DFT results

According to r2SCAN, SmPd2Al3 (P6/mmm, hexagonal) has a superconducting gap Δ neglecting 4f magnetic moments of 0.065 meV, a superconducting penetration depth λ$_{L}$ (4f moments omitted) of 43 nm, a superconducting ξ with 4f magnetism excluded of 1600 nm, a γ (with electron-phonon mass enhancement) of 7.9 mJ/(K² mol of formula units), a total density of states at E$_{F}$ (spin up + spin down) of 0.39 per eV per atom and a plasma energy ħω_p of 5.5 eV.